With DFT-r2SCAN, we obtain for KIO3 [Pmn21] a cell volume V of 178.0 Å³ and a number of atoms in the cell of 10.
With DFT-r2SCAN, we obtain for Bi2MgCdZnBr12 [P312] a cell volume V (Z = 1) of 546.9 Å³ and a volume per atom of 32.17 Å³.
With DFT-r2SCAN, we obtain for Al3As2Sb [P31m] a cell volume V (Z = 2) of 299.4 Å³.
With MACE-MPA-0 (machine-learned potential), we obtain for BaPd2Si2 [P4/nmm] a cell volume V (Z = 2) of 213.5 Å³ and a volume per atom of 21.35 Å³.
Calculations on FeCo2 [P-3m1] with PET-OMat-S (machine-learned potential) yield a cell volume V of 33.48 Å³ and a number of formula units Z of 1.
Calculations on SnGeSSe [R3m] with MACE-MPA-0 (machine-learned potential) yield a cell volume V (hexagonal axes) of 295.7 Å³ and a number of formula units Z of 3.
Calculations on ordered Ta0.5Nb0.5C [P-6m2] with PET-MAD-S 1.6 (machine-learned potential) yield a cell volume V (4 atoms) of 46.63 Å³.
With WC, we obtain for omega-Nb [P6/mmm] a cell volume V of 53.61 Å³ and a number of atoms in the cell of 3.